First-principles data

According to r²SCAN+rVV10, potassium plutonium zirconium sulfide (K₃Pu₂ZrS₆) (C2/m) has a magnetic moment of 0.92 μ_B/atom. At the r²SCAN level, rubidium nickel rhodium sulfide (RbNiRhS₃) (P2₁/m) shows a magnetic moment of 0.00 μ_B/atom. According to r²SCAN, SrSc(BO₃)₂ (R3̄) has a magnetic moment of 0.10 μ_B/atom. At the PBEsol level, O3-NaNiO2 (R-3m) shows a magnetic moment of 0.25 μ_B/atom. At the PBEsol level, dysprosium iron boride (DyFe₃B₂) (P6/mmm) (+2.25% shear strain between [11-20] and [0001]) (remark: doubtful: a reported test of magnetic order or of stability may not show what is said of it) shows a magnetic moment of 1.21 μ_B/atom. At the r²SCAN+U level, lithium plutonium oxide (LiPuO₃) (Pnma) shows a magnetic moment of 0.60 μ_B/atom. At the mBJ level, barium lanthanum ruthenium oxide (Ba₂LaRuO₆) (R3̄) (-1% uniaxial strain along [0001]) (remark: not the ground state) shows a magnetic moment of 0.30 μ_B/atom. According to r²SCAN+U, Sr₂Ca₂CuCo₃O₁₂ (Pm) has a magnetic moment of 0.38 μ_B/atom. At the r²SCAN level, Ba2Cu2US5 (C2/m) shows a magnetic moment of 0.20 μ_B/atom. According to PBEsol, zirconium vanadium nitride (ZrVN₂) (Pmma) (on the lattice of ZrTiN2) has a magnetic moment of 0.15 μ_B/atom. According to r²SCAN, YMnIr intermetallic (Imma) has a magnetic moment of 0.00 μ_B/atom. According to r²SCAN, CrMn2GaN (P4/mmm) has a magnetic moment of 0.00 μ_B/atom. At the r²SCAN+U+rVV10 level, zinc manganese tin oxide (Zn₂MnSnO₆) (P1̄) shows a magnetic moment of 0.00 μ_B/atom. At the r²SCAN level, CrAl₄ intermetallic (I4/m) shows a magnetic moment of 0.00 μ_B/atom. According to r²SCAN, Ni3Pt2Cu3 (Pmmm) has a magnetic moment of 0.33 μ_B/atom. According to r²SCAN+D3(BJ), vanadium hafnium tungsten sulfide (V₂HfWS₈) (Pmm2) (on the lattice of V2TiWS8) has a magnetic moment of 0.14 μ_B/atom.